monoclinic Fe3Co6Ni4Pd2 (Cm)
functional: GGA-PBEsol
volume of the unit cell (30 atoms): 336.1 Å³

Y3SiN (Pm-3m)
functional: r²SCAN
remark: doubtful: two programs disagree under PBEsol
volume of the unit cell: 103.3 Å³
number of atoms in the cell: 5

monoclinic Na2TiO3 (C2/c)
functional: GGA-PBEsol
volume of the unit cell: 523.2 Å³
number of atoms in the cell: 48

orthorhombic PdNi3 (Cmmm)
functional: GGA-PBE
volume of the unit cell (8 atoms): 97.20 Å³